Simulation summary

* LiTaO2 in P63/mmc: r2SCAN vibrational frequency with the highest IR intensity 417 cm-1, band strength A of the most intense IR absorption 1285 km/mol, total infrared absorption intensity 2226 km/mol, highest LO frequency of the IR-active modes 720 cm-1
* CuPd4Se8 in F-43m: r2SCAN mean Bader basin volume V_Bader of Cu 15.8 Å3, mean Bader basin volume V_Bader of Pd 15.5 Å3, mean Bader basin volume V_Bader of Se 25.6 Å3